| compound | symmetry | method | result |
|---|---|---|---|
| CuLaPdSn2 | P4/nmm | MACE-MPA-0 (machine-learned potential) | unit-cell volume 226.6 Å³; number of formula units Z 2; volume per atom 22.66 Å³ |
| MoNiTi4 | P4/mmm | r2SCAN+rVV10 | unit-cell volume (6 atoms) 91.10 Å³ |
| Al6CuLa2Si | P4mm | LAK | unit-cell volume 202.3 Å³; number of formula units Z 1 |
| Ba4Bi4CuIn | Pm | r²SCAN | unit-cell volume 1160 Å³; number of formula units Z 3 |
| zinc(II) sulfide | P3m1 | CHGNet 0.3.0+D3(BJ) (machine-learned potential) | unit-cell volume 391.2 Å³; number of formula units Z 10; volume per atom 19.56 Å³ |
| PSeY | P4/nmm | r²SCAN | unit-cell volume 126.0 Å³; number of formula units Z 2 |
| O8SiY4 | C2/m | GGA-PBEsol | unit-cell volume (Z = 2) 349.9 Å³; volume per atom 13.46 Å³ |
| CaGa9Ni2 | P6/mmm | r²SCAN | unit-cell volume (Z = 1) 205.3 Å³; volume per atom 17.11 Å³ |
| Cu2GeSSe2 | Cmc2_1 | HSE | unit-cell volume (Z = 4) 497.6 Å³ |
| scandium monotelluride | Fm-3m | GGA-PBEsol | unit-cell volume 194.6 Å³; number of atoms in the cell 8; volume per atom 24.33 Å³ |
| AuCd-type IrMo | - | r²SCAN | unit-cell volume 58.90 Å³; number of atoms in the cell 4 |
| NbNiPd6 | Fmmm | r²SCAN | unit-cell volume (32 atoms) 467.5 Å³ |
| AcTlSe2 | R-3m | r²SCAN | unit-cell volume (hexagonal axes) 415.1 Å³; number of formula units Z 3; volume per atom 34.60 Å³ |
| MoN2Nb | P-6m2 | GGA-PBE | unit-cell volume 42.24 Å³; number of formula units Z 1; volume per atom 10.56 Å³ |
| F8Hg2PbSr | I-4m2 | r²SCAN | unit-cell volume (24 atoms) 369.8 Å³ |
| cubic CABB | - | vdW-DF2 | unit-cell volume (40 atoms) 1552 Å³ |
| Be2Sr | P6/mmm | GGA-PBE | unit-cell volume (Z = 1) 63.18 Å³ |
| PbP | P-3m1 | rVV10 | unit-cell volume 105.1 Å³; number of formula units Z 2 |
| rhombohedral lanthanum gallium oxide | - | HISS | unit-cell volume (hexagonal axes) 347.7 Å³; number of formula units Z 6 |
| CNb3Sn | Cmcm | PET-OMat-S (machine-learned potential) | unit-cell volume (Z = 4) 330.3 Å³ |
| CaPt4O8 | R-3m | r²SCAN | unit-cell volume (hexagonal axes) 569.8 Å³; number of formula units Z 3 |
| BaO8V3 | P2_1/m | GGA-PBEsol | unit-cell volume 318.1 Å³; number of atoms in the cell 24 |
| Ca4Cu3In2P5 | P-6m2 | HSE | unit-cell volume 291.1 Å³; number of formula units Z 1 |
| PY2 | P4/nmm | r²SCAN | unit-cell volume (Z = 2) 140.3 Å³; volume per atom 23.39 Å³ |